Calculated properties

| Crystal | Space group | System | Theory | Calculated electronic band gap [eV] |
|---|---|---|---|---|
| Sc4P2SbAsO16 | Immm | +1.2% uniaxial strain along [010] | DFT-r2SCAN | 1.58 |